compound; space group; system; method; remark; result
perovskite GaYO3; Pnma, #62; Ga(Y) defect; r2SCAN with HSE06 band edges; further charges may be stable; "unpaired-electron count n_unp at a net charge of +1 1; unpaired-electron count n_unp at a net charge of 0 0.00; unpaired-electron count n_unp at a net charge of -2 0.00"
CaRh2Al9; P6/mmm; -; r²SCAN; -; average interband dielectric loss factor ε″ over the 800–2500 nm band 18
tetragonal ZnHf2; I4/mmm, #139; -; LDA; -; "DOS near E_F (about ±0.2 eV) 0.815 states/eV per atom; average v_F 3.660 10⁵ m/s"
orthorhombic SbNS2Cl6; Immm, #71; at 2 GPa; HSE06+D3; without LO-TO splitting; top zone-centre optical mode 1589 cm^-1